Task: estimate the r²SCAN result for the Zr-Cu-Au-Al compound Zr3CuAu2Al3 in P-62m, #189.
Answer: ρλ along the worst axis 43.9 ×10⁻¹⁶ Ω m²

Task: estimate the r2SCAN+rVV10 result for RbGaSbH in P3m1 (at 300 K).
Answer: median mean free path of heat-carrying phonons 15 nm, median vg (heat carriers) 1.8 km/s and κ-weighted median phonon relaxation time 8.2 ps